Computed values

| compound | space group | case | functional | remark | result |
|---|---|---|---|---|---|
| monoclinic Ba2TiO4 (barium orthotitanate) | P21/c | F(O) center, site 4e at 0.28 0.01 0.57 | r2SCAN with HSE06 band edges | further charges may be stable | E_ZPL (hole capture, initial charge 0) 4.57 eV; d_FC (hole capture, initial charge state 0) 1.46 eV; mean phonon energy of the q → q + 1 hole-capture transition with q = 0 52 meV; lower bound to the Huang-Rhys S factor for hole capture at a centre in charge state 0 27.8; classical barrier for nonradiative hole capture in charge state 0 1.66 eV; emission peak energy for radiative hole capture in charge state 0 3.11 eV |
| monoclinic Li5ReO6 | C2/m | O(i) center | r2SCAN with HSE06 band edges | - | E_ZPL (hole capture, initial charge 0) 2.23 eV; d_FC (hole capture, initial charge state 0) 1.13 eV; mean phonon energy of the q → q + 1 hole-capture transition with q = 0 75 meV; lower bound to the Huang-Rhys S factor for hole capture at a centre in charge state 0 15.1; classical barrier for nonradiative hole capture in charge state 0 0.26 eV; emission peak energy for radiative hole capture in charge state 0 1.09 eV |
| LaPdSn | P-62m | - | PBEsol | - | D(E) averaged from about 0.2 eV below to about 0.2 eV above E_F 0.296 states/eV per atom |
| orthorhombic Na2MgS2 | Ibam | - | r2SCAN | - | V_zz(Na) -1.17 ×10²¹ V/m²; asymmetry parameter η of the Na EFG tensor 0.78; Na quadrupolar coupling magnitude 2.93 MHz; position of the highest-frequency peak in the sodium NQR spectrum 1.61 MHz; V_zz(Mg) 1.10 ×10²¹ V/m²; asymmetry parameter η of the Mg EFG tensor 0.12 |
| hexagonal Zr2N2Po | P63/mmc | - | Boltzmann equation in r2SCAN | - | Wigner coherence term as a fraction of the total lattice thermal conductivity at 300 K (r2SCAN, Boltzmann transport) 0.60 %; mean fractional phonon linewidth at T = 300 K from r²SCAN Boltzmann transport calculations 1.16 % |
| tetragonal Mn7Pd9 | I4/mmm | - | r2SCAN | - | average linear thermal expansion coefficient at 1000 K 13.4 10⁻⁶/K |
| tetragonal Ag2AuSbSe4 | I-4 | - | HSE06 | - | theoretical E_g (with SOC) 0.00 eV |
| monoclinic Y6Pt2N | P21/c | - | r2SCAN | - | average volume per atom 24 Å3/atom |
| orthorhombic K2Cu(CO3)2 | Fdd2 | - | r2SCAN+U | - | maximum zone-center phonon frequency without the nonanalytic correction 1547 cm-1; strongest IR peak intensity normalized to the sum of all IR intensities 40 %; integrated intensity of the strongest infrared band 2613 km/mol per formula unit; volume-normalized sum of all IR mode intensities 42.86 km/mol per Å³; ν (strongest IR line) 1321 cm-1 |
| tetragonal Cu2ScAlS4 | I-42m | - | r2SCAN | - | theoretical lowest direct bandgap 1.751 eV |
| monoclinic Ba3In2P4 | C2/c | In(i) center | r2SCAN+rVV10 with HSE06 band edges | further charges may be stable | unpaired-spin count for q = +3 0.00; unpaired-spin count for q = +1 0.00; unpaired-spin count for q = 0 1; unpaired-spin count for q = -1 0.00 |
| monoclinic Ca2PdScO6 | P21/c | - | r2SCAN | - | G-modulus 74.3 GPa; Young's modulus of elasticity 193 GPa; Poisson coefficient 0.30; density ρ 4.59 g/cm^3; bulk modulus 162 GPa; universal elastic anisotropy index 0.12 |
| amorphous Al61Sr25Ti14 oxide | - | - | r2SCAN+rVV10 | a learned potential made the glass | phonon heat capacity C_v(100 K) in the harmonic approximation 0.235 J/g·K; phonon heat capacity C_v(150 K) in the harmonic approximation 0.365 J/g·K; phonon heat capacity C_v(200 K) in the harmonic approximation 0.473 J/g·K; phonon heat capacity C_v(250 K) in the harmonic approximation 0.558 J/g·K; phonon heat capacity C_v(300 K) in the harmonic approximation 0.625 J/g·K; phonon heat capacity C_v(400 K) in the harmonic approximation 0.715 J/g·K |
| orthorhombic LaPtO3 | Pbcm | - | r2SCAN | without LO-TO splitting | maximum zone-center phonon frequency (no LO-TO splitting) 674 cm-1 |
| orthorhombic LaRhS3 | Pnma | - | r2SCAN | - | m_h* (∥ b) 0.73 m_e; effective hole mass along the crystallographic c axis 1.9 m_e; m_h* (∥ a) 2.9 m_e |
| orthorhombic Mg2SnGeN4 | Pmn21 | Si(Sn) center, 1 in 4 | BEEF-vdW | doubtful: it includes the strain energy of another functional's geometry | substitution energy -2.6 eV |
| tetragonal ScInAl2N4 | P-4m2 | +2.4% biaxial strain in the (100) plane, other dimensions held | DSH | - | theoretical lowest direct bandgap 3.118 eV |
| Fm-3m Li2S(111) on Cmcm Al2TiO5(010) | - | - | r2SCAN+rVV10 with HSE06 band edges | - | valence band discontinuity ΔE_v (positive if higher in Li2S) 3.58 eV; conduction band discontinuity ΔE_c (positive if higher in Li2S) 3.18 eV |
| orthorhombic SrPdSb2 | Cmcm | - | r2SCAN+rVV10 | - | strontium 4d density of states at the Fermi energy per eV per strontium atom 0.20; palladium 4d density of states at the Fermi energy per eV per palladium atom 0.27; antimony 5s density of states at the Fermi energy per eV per antimony atom 0.047; antimony 5p density of states at the Fermi energy per eV per antimony atom 0.39 |
| triclinic Ba2Ti11O24 | P1 | - | r2SCAN | - | elastic stiffness C45 6.3 GPa; elastic stiffness C46 8.0 GPa; elastic stiffness C56 6.6 GPa |
| Cu(111) deposited on TeO2(101) | - | - | r2SCAN+rVV10 with HSE06 band edges | - | Schottky barrier Φ_n 1.52 eV |
| TiCu2Ag | P4mm | - | LDA | - | theoretical E_gap 0.0 eV |
| orthorhombic LaIn2O4 | Cmcm | - | r2SCAN | - | D(E) averaged from about 0.4 eV below to about 0.4 eV above E_F 0.233 states/eV per atom; Voigt–Reuss–Hill shear modulus 45.67 GPa; Hill-averaged Young's modulus 123.3 GPa; Poisson's ratio (Hill) 0.350; longitudinal sound velocity v_l (polycrystalline) 5.256 km/s; S-wave velocity of the polycrystalline material 2.526 km/s |
| orthorhombic MnPt5 | Cmmm | +1% biaxial strain in the (010) plane | HISS | - | net magnetic moment μ 1.1 Bohr magnetons per atom |
| cubic NiMnCr4Se8 | F-43m | - | MACE-MPA-0 (machine-learned potential) | - | lowest q = 0 optical phonon frequency ν_opt (minus sign if imaginary) 81.05 cm-1 |
| tetragonal CuMnTeO6 | P42nm | - | r2SCAN | - | theoretical E_gap 0.0 eV |
| K2Ti(BO3)2 | R-3m | - | r2SCAN | - | first-neighbor distance r(B–O) 1.38 Å; first-neighbor distance r(Ti–O) 1.96 Å; first-neighbor distance r(K–O) 2.74 Å |
| MgHgGe2P4 | I-4 | - | TM | doubtful | electron effective mass 0.15 m_e |
| glassy Si–La–B–Ge–O (17.9 at.% Si, 7.5 at.% La, 6.8 at.% B, 3.6 at.% Ge and 64.3 at.% O) | - | - | r2SCAN+rVV10 | a learned potential made the glass | average Z*(B) 2.29 e; average Z*(Ge) 3.34 e; average Z*(La) 3.93 e; average Z*(O) -1.80 e; average Z*(Si) 3.31 e |
| Sr6Bi2PSe | P21/c | - | r2SCAN+rVV10 | - | N(E_F) 0.27 per eV per atom |
| high-temperature copper(I) cyanide | - | on the lattice of AgCN | MACE-MPA-0+D3(BJ) (machine-learned potential) | - | Voigt–Reuss–Hill shear modulus 12.77 GPa; Hill-averaged Young's modulus 29.54 GPa; C11 11.62 GPa; C12 7.38 GPa; C13 -9.42 GPa; C33 186.8 GPa |
| monoclinic CoNi4Cu3 | P2/m | neutral N(i) center, 32-atom cell | r2SCAN | - | largest displacement of a host atom 0.107 Å |